DFT results

PET-MAD-S 1.6+D3(BJ) (machine-learned potential) run on Sn2STeSe2 [Cm] (remark: doubtful: it relaxed to a cell whose proportions differ from the given one's by over 8%) finished: unit cell volume (12 atoms) = 408.3 Å³, volume per atom = 34.03 Å³
PBE+D3 run on MnAl2O4 spinel [Fd-3m] (remark: D3 may have made this false) finished: unit cell volume (56 atoms) = 553.8 Å³
HSE06+D3 run on C6H6S6 [P2_1/c] finished: unit cell volume = 505.0 Å³, number of formula units Z = 2
HSE06 run on MgGaAlSeS2Te [P1] finished: unit cell volume (7 atoms) = 178.5 Å³
r2SCAN run on Rb6ZrF12 [R-3] finished: unit cell volume (hexagonal axes) = 1268 Å³, number of formula units Z = 3
r2SCAN+rVV10 run on C13H15BrNO5Re [P-1] finished: unit cell volume (Z = 2) = 753.1 Å³
PBE run on AlBP2 [P3m1] finished: unit cell volume (4 atoms) = 64.50 Å³
PET-MAD-S 1.6 (machine-learned potential) run on HgBe4S3Se2 [Imm2] finished: unit cell volume = 350.4 Å³, number of formula units Z = 2
EAM (force field) run on Pd2Cu3 [R-3m] finished: unit cell volume (hexagonal axes, 15 atoms) = 199.3 Å³
r2SCAN run on Tl2Ti2O7 [Fd-3m] finished: unit cell volume = 1041 Å³, number of atoms in the cell = 88
r2SCAN run on SrPtAl6 [P4/mmm] finished: unit cell volume (Z = 1) = 159.8 Å³
r2SCAN run on V5Ga4 [I4/mmm] finished: unit cell volume = 253.6 Å³, number of atoms in the cell = 18
AM05 run on Cs3KAu4 [Im-3m] finished: unit cell volume (16 atoms) = 575.0 Å³, volume per atom = 35.94 Å³
r2SCAN run on HfCuSi [P63/mmc] finished: unit cell volume (Z = 2) = 91.49 Å³
MACE-MPA-0 (machine-learned potential) run on Na2TaNbO6 [P4mm] finished: unit cell volume (10 atoms) = 129.0 Å³
MS-B86bl run on BaSrZnGe [Amm2] finished: unit cell volume (8 atoms) = 267.5 Å³, volume per atom = 33.44 Å³